First-principles data

formula; symmetry; system; functional; remark; result
hexagonal La2O3; -; Hf_La-Y_La associate; HSE06; -; spin magnetic moment in the +1 charge state 0 Bohr magnetons
monoclinic HfO2; P21/c; C on O's site next to a vacancy of O; HSE06; C_O–v_O(+8) may not be converged; spin magnetic moment in the +8 charge state 0 Bohr magnetons
wurtzite GaN; -; C_Ga-v_Ga associate; HSE06; -; "spin magnetic moment in the 0 charge state 2 Bohr magnetons; spin magnetic moment in the -1 charge state 1 Bohr magnetons; spin magnetic moment in the -2 charge state 0 Bohr magnetons"